Computed values

orthorhombic FeAl3Si2(001) contact to defect chalcopyrite zinc indium telluride (100) | r2SCAN+rVV10 with HSE06 band edges (remark: this method failed a lab check: a barrier's change between two metals on one substrate) | electron barrier height 0.874 eV | hole barrier height 0.572 eV
Pm-3m ThTe(110) on Cmc21 Si2N2O(110) | r2SCAN+rVV10 with HSE06 band edges (remark: this method failed a lab check: a barrier's change between two metals on one substrate) | electron barrier height 3.92 eV | hole barrier height 2.73 eV